DFT results

We ran DFT (r2SCAN) on Y2WC2 (space group P42/mnm) and found that its C<sub>abs</sub>/V of a small sphere in water (400–700 nm) is 17 μm²/μm³ and its C<sub>abs</sub>/V of a small sphere in water (700–1350 nm) is 6.2 μm²/μm³.
When ScZr2Pd9 (space group P4/mmm) is calculated with DFT (r2SCAN), the C<sub>abs</sub>/V of a small sphere in water (400–700 nm) is 7.4 μm²/μm³ and the C<sub>abs</sub>/V of a small sphere in water (700–1350 nm) is 1.1 μm²/μm³.
When MnH2Te2 (space group #12) is calculated with r²SCAN+rVV10, the C<sub>abs</sub>/V of a small sphere in water (400–700 nm) is 20 μm²/μm³ and the C<sub>abs</sub>/V of a small sphere in water (700–1350 nm) is 8.2 μm²/μm³.
When FeNi<sub>9</sub>Ge<sub>2</sub> (space group P4/mmm) is calculated with DFT (r2SCAN), the C<sub>abs</sub>/V of a small sphere in water (400–700 nm) is 15 μm²/μm³ and the C<sub>abs</sub>/V of a small sphere in water (700–1350 nm) is 2.6 μm²/μm³.
We ran DFT (r2SCAN) on Ba<sub>2</sub>ScMg<sub>3</sub>Sn<sub>4</sub> (space group P-4m2) and found that its C<sub>abs</sub>/V of a small sphere in water (400–700 nm) is 15 μm²/μm³ and its C<sub>abs</sub>/V of a small sphere in water (700–1350 nm) is 7.7 μm²/μm³.
When BaAgO<sub>2</sub> (space group Cmcm) is calculated with DFT (r2SCAN), the C<sub>abs</sub>/V of a small sphere in water (400–700 nm) is 23 μm²/μm³ and the C<sub>abs</sub>/V of a small sphere in water (700–1350 nm) is 1.9 μm²/μm³.
We ran DFT (r2SCAN) on CaAg3In3 (space group Pmmn) and found that its C<sub>abs</sub>/V of a small sphere in water (400–700 nm) is 16 μm²/μm³ and its C<sub>abs</sub>/V of a small sphere in water (700–1350 nm) is 3.4 μm²/μm³.
When ScV<sub>3</sub>B<sub>8</sub> (space group P6/mmm) is calculated with DFT (r2SCAN), the C<sub>abs</sub>/V of a small sphere in water (400–700 nm) is 15 μm²/μm³ and the C<sub>abs</sub>/V of a small sphere in water (700–1350 nm) is 5.0 μm²/μm³.
When Y<sub>2</sub>FePtC (space group P4/mmm) is calculated with DFT (r2SCAN), the C<sub>abs</sub>/V of a small sphere in water (400–700 nm) is 18 μm²/μm³ and the C<sub>abs</sub>/V of a small sphere in water (700–1350 nm) is 7.0 μm²/μm³.
We ran DFT (r2SCAN) on Ta<sub>6</sub>C<sub>5</sub> (space group C2/m) and found that its C<sub>abs</sub>/V of a small sphere in water (400–700 nm) is 14 μm²/μm³ and its C<sub>abs</sub>/V of a small sphere in water (700–1350 nm) is 3.9 μm²/μm³.
When La<sub>2</sub>AgAu<sub>3</sub>Zn<sub>4</sub> (space group P-4m2) is calculated with DFT (r2SCAN), the C<sub>abs</sub>/V of a small sphere in water (400–700 nm) is 28 μm²/μm³ and the C<sub>abs</sub>/V of a small sphere in water (700–1350 nm) is 4.0 μm²/μm³.
We ran DFT (r2SCAN) on Mn4ZnInC2 (space group P-6m2) and found that its C<sub>abs</sub>/V of a small sphere in water (400–700 nm) is 13 μm²/μm³ and its C<sub>abs</sub>/V of a small sphere in water (700–1350 nm) is 5.1 μm²/μm³.